Simulation summary

compound; space group; theory; remark; result
Ni15Te12O34Cl10; P-1, #2; r2SCAN+U; -; net magnetic moment per formula unit 2.00 μB
LiGeP; P63mc; r2SCAN; -; magnetic moment 0.00 μB/formula unit
Sn2RhSr4O10; P2_1/c, #14; r2SCAN; the magnetic order is undecided; net magnetic moment 1.00 μB/formula unit
Er5S7; C2/m; r2SCAN; 4f moments left out; total spin moment 0.00 μB per formula unit
Sn4RuNa; I4/mcm, #140; r2SCAN; -; magnetic moment 0.00 μB/formula unit
NbTlCl6; C2/c, #15; PBE; -; total spin moment per formula unit 0.00 μB
AuNaSe; Fddd, #70; r2SCAN+rVV10; -; total magnetic moment per formula unit 0.00 μB
Rh5Fe; P2/m, #10; r2SCAN; another spin order may be lower; total spin moment 3.35 μB per formula unit
Mn3Ge; Pm-3m, #221; rev-vdW-DF2; other calculations of this phase find no net moment; net magnetic moment per formula unit 4.94 μB
TiCoRhAl; F-43m; r2SCAN; -; total magnetic moment 0.00 μB/formula unit
double perovskite RhMgLa2O6; -; r2SCAN; the magnetic order is undecided; total magnetic moment per formula unit 1.0 μB
Re7Mo4K5O31; Amm2, #38; r2SCAN; the magnetic order is undecided; magnetic moment per formula unit 0.32 μB